We ran r2SCAN on Fe4GaAl3 (space group Pmmm, no. 47) and found that its density is 6.08 g/cm³, its energy above competing phases is -4 meV/atom, its cohesive energy is 4.26 eV/atom and its states at Fermi level is 0.22 per eV per atom. When CuGa3As2Te2 (space group P-4m2, no. 115) is calculated with r2SCAN, the density is 5.64 g/cm³, the energy above competing phases is 16 meV/atom and the cohesive energy is 3.21 eV/atom. Experimentally, Sr3Ga3NbSi2O14 (P321) has a density of 4.65 g/cm³ (langasite type, single crystal, 298 K). We ran r2SCAN on Sr3Ga3NbSi2O14 (space group P321) and found that its density is 4.63 g/cm³, its energy above competing phases is -15 meV/atom and its cohesive energy is 5.91 eV/atom. We ran r2SCAN+rVV10 on CaGa2Te2S2 (space group R-3m, no. 166) and found that its density is 4.23 g/cm³ and its cohesive energy is 3.87 eV/atom. We ran r2SCAN on Sr7Al2Cr2Ti4Si2O17 (space group I4/mmm, no. 139) and found that its density is 4.79 g/cm³, its energy above competing phases is 82 meV/atom, its cohesive energy is 5.92 eV/atom and its states at Fermi level is 0.02 per eV per atom. We ran r2SCAN+rVV10 on Rh2Si2Se (space group P2/m, no. 10) and found that its density is 6.81 g/cm³, its energy above competing phases is 69 meV/atom, its cohesive energy is 5.48 eV/atom and its states at Fermi level is 0.28 per eV per atom. When non-crystalline Nb0.19Ti0.12Ta0.06Te0.63O2.125 is calculated with r2SCAN+rVV10 (remark: a learned potential made the glass), the density is 5.31 g/cm³. We ran r2SCAN+D4 on Y2O2Te (space group I4/mmm, no. 139) and found that its density is 5.90 g/cm³ and its energy above competing phases is -118 meV/atom. When ScSeBr (space group Pmmn) is calculated with r2SCAN+rVV10, the density is 4.23 g/cm³, the energy above competing phases is 2 meV/atom and the cohesive energy is 4.76 eV/atom. We ran r2SCAN on Tc4Os3Al (space group C2/m) (no spin) and found that its density is 14.54 g/cm³, its cohesive energy is 6.74 eV/atom and its states at Fermi level is 0.639 per eV per atom. We ran r2SCAN on HfNb3O6 (space group R-3, no. 148) and found that its density is 6.58 g/cm³, its energy above competing phases is -15 meV/atom and its cohesive energy is 7.16 eV/atom. When non-crystalline Sb0.27S0.73 is calculated with r2SCAN+rVV10 (remark: a learned potential made the glass), the density is 3.46 g/cm³. When Ti2Nb3Fe10Sn5 (space group I4/mmm, no. 139) is calculated with r2SCAN, the density is 8.61 g/cm³, the energy above competing phases is 59 meV/atom, the cohesive energy is 4.65 eV/atom and the states at Fermi level is 0.54 per eV per atom. When Sc2PbS (space group R-3m) is calculated with r2SCAN, the density is 6.40 g/cm³, the energy above competing phases is 55 meV/atom, the cohesive energy is 4.76 eV/atom and the states at Fermi level is 0.74 per eV per atom. We ran r2SCAN+rVV10 on Ta4WAs5 (space group I4_1, no. 80) and found that its density is 12.57 g/cm³, its energy above competing phases is 61 meV/atom, its cohesive energy is 6.18 eV/atom and its states at Fermi level is 0.40 per eV per atom. We ran r2SCAN+rVV10 on CrRuO5 (space group C2/c, no. 15) and found that its density is 4.46 g/cm³, its energy above competing phases is 25 meV/atom, its cohesive energy is 5.01 eV/atom and its states at Fermi level is 0.06 per eV per atom. When Nb3V2Ge (space group C2/m, no. 12) is calculated with r2SCAN, the density is 7.90 g/cm³, the energy above competing phases is 53 meV/atom, the cohesive energy is 5.65 eV/atom and the states at Fermi level is 1.02 per eV per atom. When Hf2B2N (space group R-3m, no. 166) is calculated with r2SCAN, the density is 12.28 g/cm³, the energy above competing phases is 47 meV/atom, the cohesive energy is 7.34 eV/atom and the states at Fermi level is 0.18 per eV per atom. We ran r2SCAN+rVV10 on amorphous Al86Zr14 oxide (remark: a learned potential made the glass) and found that its density is 3.647 g/cm³, its Young's modulus is 156.427 GPa, its mean coordination of the cations is 4.937, its mean bond length is 1.875 Å and its formation energy is -3.298 eV/atom. When amorphous Si59La21Al20 oxynitride with 58% N is calculated with r2SCAN+rVV10 (remark: a learned potential made the glass), the density is 3.920 g/cm³, the Young's modulus is 146.258 GPa, the mean coordination of the cations is 4.702, the mean bond length is 2.014 Å and the formation energy is -2.071 eV/atom. We ran r2SCAN+rVV10 on FeGeS2 (space group C222) and found that its density is 3.82 g/cm³, its energy above competing phases is 33 meV/atom and its cohesive energy is 4.18 eV/atom. We ran r2SCAN on Sc3Ni2AuSnSb2 (space group P3m1, no. 156) and found that its density is 7.48 g/cm³, its energy above competing phases is 36 meV/atom and its cohesive energy is 4.57 eV/atom. In the lab, CsMgCl3 (P63/mmc) shows a density of 3.07 g/cm³ (hexagonal, CsNiCl3 type, single crystal, directly measured density). When CsMgCl3 (space group P6_3/mmc, no. 194) is calculated with r2SCAN+rVV10, the density is 3.19 g/cm³, the energy above competing phases is -26 meV/atom and the cohesive energy is 3.66 eV/atom. When NdBiOS2 (space group P4/nmm, no. 129) is calculated with r2SCAN+rVV10, the density is 6.48 g/cm³ and the energy above competing phases is 16 meV/atom.